Simulation summary

Q: What does r2SCAN give for InGa2Al2N5 in Imm2, No. 44?
A: The volume of the unit cell is 234.6 Å³ and the number of formula units Z is 2.

Q: What does PBEsol give for TiCr6Ge6 in P6/mmm, No. 191?
A: The volume of the unit cell (13 atoms) is 173.3 Å³.

Q: What does PBE give for Li2VNbO6 in Amm2, No. 38?
A: The volume of the unit cell (20 atoms) is 268.9 Å³.

Task: estimate the PET-OMat-S (machine-learned potential) result for MgCdCuO3 in Cmcm, No. 63.
Answer: volume of the unit cell (Z = 4) 303.8 Å³

Task: estimate the r2SCAN result for Rb2KZrOF5 in I4mm, No. 107.
Answer: volume of the unit cell (Z = 2) 383.4 Å³

Q: What does PBE give for Ag in Fm-3m?
A: The volume of the unit cell (4 atoms) is 71.27 Å³.

Q: What does PBEsol give for NiFeSb2O8 in Cmmm, No. 65?
A: The volume of the unit cell is 251.7 Å³ and the number of atoms in the cell is 24.

Task: estimate the r2SCAN result for VWFe6 in P-6m2, No. 187.
Answer: volume of the unit cell (8 atoms) 99.44 Å³

Q: What does r2SCAN give for AcInO3 in Pnma, No. 62?
A: The volume of the unit cell (20 atoms) is 294.6 Å³ and the volume per atom is 14.73 Å³.

Q: What does rigid-ion Morse (force field) give for Si2GeO6 in C2, No. 5?
A: The volume of the unit cell (Z = 2) is 247.3 Å³.

Task: estimate the r2SCAN result for ZnNiGaAl in P4mm.
Answer: volume of the unit cell (Z = 1) 53.85 Å³ and volume per atom 13.46 Å³

Task: estimate the HSE06 result for KSe8 in I-4m2.
Answer: volume of the unit cell 669.1 Å³ and number of atoms in the cell 18